According to DFT-HSE06, SrSi (Pnma) has a calculated band gap of 0.0 eV. According to DFT-HSE06, CaV2S3 (R-3c) has a calculated band gap of 3.3 eV. At the HSEsol level, Mg16TiSn15As16P16 (C2) shows a calculated band gap of 1.8 eV. At the DFT-HSE06 level, a thin film exposing the (001) face of ZrTaSi (slab thickness of about 7 Å, indexed in the ordered cell, Zr atoms nearest the surface replaced with Hf) shows a calculated band gap of 0.0 eV.